Simulation summary

Within r²SCAN, tetragonal CoTaY (P4/nmm) is found to have a lightness in the CIE L*a*b* color space of 75, a color coordinate a* of 6, a CIELAB b* (+ yellow, − blue) of -3 and a C*$_{ab}$ of 7.
orthorhombic SnZn$_{5}$Y$_{6}$ (Immm) was studied in r²SCAN, where its lightness in the CIE L*a*b* color space equals 78, its color coordinate a* equals 1, its CIELAB b* (+ yellow, − blue) equals 1 and its C*$_{ab}$ equals 1.
monoclinic Ir$_{6}$Ru$_{2}$Ni (C2/m) was studied in r²SCAN, where its lightness in the CIE L*a*b* color space equals 89, its color coordinate a* equals 1, its CIELAB b* (+ yellow, − blue) equals 1 and its C*$_{ab}$ equals 1.
CeIr2B2C (I4/mmm) was studied in r²SCAN, where its lightness in the CIE L*a*b* color space equals 77, its color coordinate a* equals 0.00, its CIELAB b* (+ yellow, − blue) equals 3 and its C*$_{ab}$ equals 3.
monoclinic In$_{2}$Ag$_{3}$Ca (C2/m) was studied in r²SCAN, where its lightness in the CIE L*a*b* color space equals 85, its color coordinate a* equals -1, its CIELAB b* (+ yellow, − blue) equals 3 and its C*$_{ab}$ equals 3.
orthorhombic Ru$_{5}$Sc$_{6}$Sb (Immm) was studied in r²SCAN, where its lightness in the CIE L*a*b* color space equals 73, its color coordinate a* equals 2, its CIELAB b* (+ yellow, − blue) equals 3 and its C*$_{ab}$ equals 3.
trigonal Ga$_{2}$Zn$_{7}$ (P$\bar{3}$1m) was studied in r²SCAN, where its lightness in the CIE L*a*b* color space equals 93, its color coordinate a* equals 5, its CIELAB b* (+ yellow, − blue) equals 2 and its C*$_{ab}$ equals 5.
tetragonal Ga$_{4}$ZnPt$_{3}$Ba$_{2}$ (P$\bar{4}$m2) was studied in r²SCAN, where its lightness in the CIE L*a*b* color space equals 82, its color coordinate a* equals -7, its CIELAB b* (+ yellow, − blue) equals 8 and its C*$_{ab}$ equals 11.